Calculated properties

| Compound | Symmetry | Functional | Result |
|---|---|---|---|
| VOCl$_2$ | Imm2, No. 44 | r²SCAN+U | volume of the unit cell (Z = 2) 158.0 Å³; volume per atom 19.75 Å³ |
| alpha-GeTe | R3m, No. 160 | DFT (LDA) | volume of the unit cell (hexagonal axes, Z = 3) 156.3 Å³ |
| YSc2InAlN5 | Imm2 | DFT (r2SCAN) | unit-cell volume (Z = 2) 235.6 Å³; volume per atom 11.78 Å³ |
| YSc3Pt4Sb4 | P-43m | DFT (LDA) | volume of the conventional unit cell (12 atoms) 251.1 Å³ |
| chalcopyrite ZnGeAs2 | I-42d | DFT-PBE | unit cell volume 376.5 Å³; number of atoms in the cell 16 |
| Y$_2$NiSiO$_6$ | C2/c, No. 15 | r²SCAN+U | unit cell volume (40 atoms) 521.6 Å³ |
| NaInSi2O6 | C2/c | DFT (r2SCAN) | volume of the unit cell (Z = 4) 465.8 Å³ |
| ScCoBC | P4mm | DFT-PBEsol | volume of the unit cell 83.66 Å³; number of atoms in the cell 8 |
| Cs$_2$AgYF$_6$ | Fm$\bar{3}$m, No. 225 | DFT (r2SCAN) | conventional cell volume 784.4 Å³; number of atoms in the cell 40 |
| CrTiTaO6 | P-31c | r²SCAN+U | cell volume 190.6 Å³; number of atoms in the cell 18 |
| NaTl$_2$VS$_4$ | I$\bar{4}$2m, No. 121 | DFT (r2SCAN) | cell volume V (16 atoms) 408.3 Å³ |
| Ba2SrWO6 | R-3 | PET-MAD-S 1.6 (machine-learned potential) | unit cell volume (hexagonal axes, 30 atoms) 475.2 Å³; volume per atom 15.84 Å³ |
| Ba$_2$SnPbO$_6$ | P4/mmm, No. 123 | r²SCAN+rVV10 | volume of the conventional unit cell (10 atoms) 147.9 Å³ |
| CsHSe | P2$_1$/m, No. 11 | DFT (r2SCAN) | unit cell volume (6 atoms) 205.8 Å³; volume per atom 34.30 Å³ |
| AlVF$_6$ | R$\bar{3}$, No. 148 | DFT (r2SCAN) | cell volume (hexagonal axes) 278.2 Å³; number of formula units Z 3 |
| GaTaCGe | P3m1, No. 156 | DFT-PBE | volume of the unit cell (8 atoms) 140.0 Å³ |
| V3Fe | Pm-3n | r²SCAN+rVV10 | volume of the conventional unit cell 97.58 Å³; number of atoms in the cell 8; volume per atom 12.20 Å³ |
| Y8GeSi3Te4 | R-3m | r²SCAN+rVV10 | conventional cell volume (hexagonal axes) 1311 Å³; number of formula units Z 3; volume per atom 27.31 Å³ |
| CoIn2 | Fddd | PET-OMat-S (machine-learned potential) | cell volume V (48 atoms) 895.7 Å³ |
| Mg2Zn2SeTe3 | P3m1 | DFT (r2SCAN) | unit cell volume 234.5 Å³; number of formula units Z 1; volume per atom 29.32 Å³ |
| V2Pt6B | Fm-3m | DFT-PBEsol | unit cell volume (36 atoms) 511.0 Å³ |
| 4H-Ag | P63/mmc | SCC-DFTB (tight binding) | unit cell volume 77.11 Å³; number of atoms in the cell 4 |
| cubic TiC | - | rSCAN | unit cell volume (8 atoms) 80.71 Å³ |
| KSnBi | P6$_3$mc, No. 186 | hybrid DFT (HSE06) | unit cell volume 234.0 Å³; number of atoms in the cell 6; volume per atom 39.00 Å³ |
| Mo$_2$SSe$_2$Te | P3m1, No. 156 | DFT (LDA) | unit cell volume 118.8 Å³; number of atoms in the cell 6 |
| h-ZrRuAs | - | MACE-MPA-0 (machine-learned potential) | volume of the unit cell (9 atoms) 149.6 Å³; volume per atom 16.62 Å³ |
| CaBi2 | Cmcm | vdW-DF-cx | volume of the unit cell 359.8 Å³; number of atoms in the cell 12 |
| MgCdS$_2$ | Pmn2$_1$, No. 31 | DFT (r2SCAN) | conventional cell volume (8 atoms) 191.7 Å³ |
| Ta$_6$Au$_3$N$_2$ | P6$_3$/mcm, No. 193 | DFT (r2SCAN) | cell volume (22 atoms) 338.8 Å³ |
| rock-salt AlN | - | DFT-PBE | unit cell volume 67.38 Å³; number of formula units Z 4 |
| Cd(OH)Cl | P$\bar{3}$m1, No. 164 | r²SCAN+D4 | conventional cell volume (Z = 2) 122.3 Å³ |
| zinc-blende AlAs | - | PET-OMat-S (machine-learned potential) | cell volume V (8 atoms) 188.4 Å³ |